PbPuBr$_{6}$ (lead plutonium bromide) (C2/m) / r2SCAN+rVV10 / volume of the conventional unit cell (Z = 2): 565.3 Å³
NaCl-type YAs / PBEsol / volume of the conventional unit cell: 190.2 Å³ / number of formula units Z: 4 / volume per atom: 23.77 Å³